Computed values

[r2SCAN] LaCo3 intermetallic [R-3m]: real relative permittivity (n² − k²) at 633 nm = 5.2, imaginary part of the dielectric function at 633 nm = 24